compound; space group; case; method; direction-averaged surface stress (tensile positive) [N/m]
ordered TiGe₀.₇₅Si₀.₂₅(100) surface; #11; terminated by 2 Ti over 2 Ge; r2SCAN; 1.6
ScNH₃Br₃(010) surface; #2; terminated by Br over Br and H; r²SCAN+rVV10; 0.1
PtSrGe₃(100) surface; #107; terminated by PtSrGe3 over PtSrGe3; r2SCAN; 1.7